| Formula | Space group | Method | Remark | Result |
|---|---|---|---|---|
| MgMoB4 | Cmcm | r²SCAN | - | unit-cell volume (Z = 4) 211.7 Å³ |
| BaLuGaTaN3 | No. 63 | r²SCAN | - | unit-cell volume (Z = 4) 479.4 Å³; volume per atom 17.12 Å³ |
| Bi2ZnO6 | No. 136 | HSE06 | - | unit-cell volume 228.1 Å³; number of formula units Z 2 |
| Ta4ZnPbC2 | P-6m2 | PBEsol | - | unit-cell volume (Z = 1) 120.1 Å³; volume per atom 15.01 Å³ |
| MnCuAu2 | No. 139 | r²SCAN | - | unit-cell volume (8 atoms) 124.0 Å³ |
| CsCl-type thallous iodide | No. 221 | revPBE+D3 | D3 may have made this false | unit-cell volume (Z = 1) 82.02 Å³ |
| Pt3Rh4Se13 | P1 | r2SCAN+rVV10 | - | unit-cell volume 802.4 Å³; number of formula units Z 2 |
| ordered NaGaS1.5Se0.5 | No. 160 | r2SCAN+D3(BJ) | - | unit-cell volume (hexagonal axes) 606.8 Å³; number of atoms in the cell 24; volume per atom 25.28 Å³ |
| Hg6BeS2Se5 | No. 160 | vdW-DF2 | - | unit-cell volume (hexagonal axes, Z = 3) 1280 Å³ |
| In3PSb2 | P3m1 | PBEsol | - | unit-cell volume 188.5 Å³; number of formula units Z 1 |
| CrMnO4 | No. 65 | SevenNet-l3i5 (machine-learned potential) | - | unit-cell volume (12 atoms) 118.8 Å³ |
| SnV2CGe2 | No. 156 | r2SCAN+rVV10 | - | unit-cell volume 101.3 Å³; number of formula units Z 1 |
| Zn5Pb | No. 155 | PET-OMAD-S (machine-learned potential) | - | unit-cell volume (hexagonal axes) 327.2 Å³; number of formula units Z 3 |
| MnFe2Ni | No. 139 | HSE12s | doubtful | unit-cell volume 109.1 Å³; number of formula units Z 2 |
| Bi2SeTe2 | No. 12 | PBE+D3(BJ) | - | unit-cell volume 614.5 Å³; number of atoms in the cell 20; volume per atom 30.73 Å³ |
| zinc-blende InP | F-43m | PET-MAD-S 1.6 (machine-learned potential) | - | unit-cell volume (8 atoms) 205.8 Å³ |
| Fe3NiN | No. 221 | PET-OMat-S (machine-learned potential) | - | unit-cell volume 53.55 Å³; number of formula units Z 1; volume per atom 10.71 Å³ |
| InGa3TeSe3 | Cm | LDA | - | unit-cell volume (16 atoms) 416.6 Å³; volume per atom 26.04 Å³ |
| NbRu2NiAl2 | Amm2 | r2SCAN+rVV10 | - | unit-cell volume 164.1 Å³; number of formula units Z 2 |
| Fe3Pd | No. 223 | r²SCAN | - | unit-cell volume 104.5 Å³; number of formula units Z 2 |
| inverse perovskite Sc3AlC | - | PBEsol | - | unit-cell volume 89.39 Å³; number of atoms in the cell 5 |
| Zr4FeZn3 | P4/mmm | r²SCAN | - | unit-cell volume (8 atoms) 143.5 Å³ |
| RbLiZrF6 | No. 149 | HSE06 | - | unit-cell volume 158.1 Å³; number of atoms in the cell 9 |
| CuTe2Br | No. 14 | r2SCAN+rVV10 | - | unit-cell volume 461.3 Å³; number of formula units Z 4 |